DFT results

RuCo3Si4 [R3] / TPSS (remark: other calculations of this phase find no net moment) / magnetic moment: 1.02 μB per formula unit
WVMo2S8 [P-6m2] / HSEsol (remark: another spin order may be lower) / magnetic moment: 1.00 μB per formula unit
Ru2V2Ti2ScZr [P-4m2] / r²SCAN / magnetic moment: 0.00 μB per formula unit
Pb3Te4 [R-3m] / r2SCAN+rVV10 / magnetic moment: 0.00 μB per formula unit
MnFe4O8 [C2/m] / r²SCAN / magnetic moment: 3.00 μB per formula unit
PSCl3 [Pnma] / r2SCAN+D4 / magnetic moment: 0.00 μB per formula unit
C14 Mg2Y [P63/mmc] / r²SCAN / magnetic moment: 0.00 μB per formula unit
AlAgBa4 [P4/mmm] / r2SCAN+rVV10 / magnetic moment: 0.00 μB per formula unit
BaSrCu4V4O16 [I-42d] / r2SCAN+U / magnetic moment: 0.00 μB per formula unit
ScCeSi3 [Cmcm] / r²SCAN / magnetic moment: 0.00 μB per formula unit
Sc2CaO [P4/nmm] / r²SCAN / magnetic moment: 0.00 μB per formula unit
Ti3CdTlB4 [P3m1] / r²SCAN / magnetic moment: 0.00 μB per formula unit